First-principles data

At the DFT (PBEsol) level, rhombohedral Cu2Cr3NbS8 (space group R-3m) (remark: another spin order may be lower) shows a net moment per formula unit of 7.62 μB.

According to PBEsol+SOC, FeCo3Ga2 (space group P4/mmm) has a net moment per formula unit of 5.16 μB.

According to r2SCAN meta-GGA, cubic Mn4C (space group Pm-3m) has a net moment per formula unit of 5.51 μB.

At the r2SCAN+rVV10 level, tetragonal Cs2BaCl4 (space group I-42d) shows a net moment per formula unit of 0.00 μB.

At the r2SCAN meta-GGA level, monoclinic Ca3Lu3Ir3PtGe2Si4 (space group Cm) shows a net moment per formula unit of 0.00 μB.

At the HSE06+D3 level, Ag2HgI4 (space group I-4) shows a net moment per formula unit of 0.00 μB.

According to r2SCAN meta-GGA, cubic NaCa2Cd (space group Fm-3m) has a net moment per formula unit of 0.62 μB.

At the HSE06+D3 level, cubic GdPd3 (space group Pm-3m) shows a net moment per formula unit of 7.1 μB.

At the r2SCAN+U level, LiNiP4O12 (space group Cc) shows a net moment per formula unit of 0.00 μB.

At the r2SCAN+U level, orthorhombic LiFeSb2O7 (space group Pnna) shows a net moment per formula unit of 0.00 μB.

At the r2SCAN meta-GGA level, cubic Ti3Tl (space group Pm-3n) shows a net moment per formula unit of 0.00 μB.

According to r2SCAN meta-GGA, monoclinic NiAlO2 (space group C2/m) has a net moment per formula unit of 0.00 μB.

According to r2SCAN meta-GGA, hexagonal Zr2MnAl3 (space group P63/mmc) has a net moment per formula unit of 0.00 μB.

At the r2SCAN meta-GGA level, monoclinic RhCoRu2Ni2 (space group Cm) (remark: another spin order may be lower) shows a net moment per formula unit of 4.71 μB.

At the WC level, cubic terbium nitride (space group Fm-3m) (remark: other calculations of this phase find no net moment) shows a net moment per formula unit of 6.21 μB.

According to r2SCAN meta-GGA, orthorhombic YAlMoN4 (space group I222) has a net moment per formula unit of 0.00 μB.

At the r2SCAN meta-GGA level, orthorhombic Mn4PN5 (space group C222) shows a net moment per formula unit of 0.00 μB.

At the DFT (PBEsol) level, orthorhombic NiFeTiO5 (space group Amm2) shows a net moment per formula unit of 0.00 μB.

According to r2SCAN+U, cubic Mn3AsBr3 (space group Pm-3m) has a net moment per formula unit of 0.00 μB.

According to rev-vdW-DF2, 3R-calcium disilicide has a net moment per formula unit of 0.00 μB.

At the r2SCAN+U level, Al2VO4(PO4) (space group P21212) shows a net moment per formula unit of 0.00 μB.

At the r2SCAN meta-GGA level, monoclinic CrAu7Bi (space group P2/m) shows a net moment per formula unit of 0.01 μB.

At the r2SCAN meta-GGA level, tetragonal TaTiCo6 (space group I4mm) (remark: doubtful; another spin order may be lower) shows a net moment per formula unit of 5.78 μB.

At the r2SCAN meta-GGA level, tetragonal Ti4WIn3 (space group P4/mmm) shows a net moment per formula unit of 0.00 μB.